Computed values

formula; symmetry; functional; remark; formation energy [eV per atom]
monoclinic YbKSiS4; P2_1, #4; RPBE; -; -1.21
tetragonal Ga3Co4W; P4/mmm, #123; optB88-vdW; doubtful: it includes the strain energy of another functional's geometry; -0.19
Li3NbSe2Te2; Cmm2; optB88-vdW; doubtful: it includes the strain energy of another functional's geometry; -0.87
rhombohedral Fe2Ba2O7; R3m, #160; r²SCAN; -; -1.68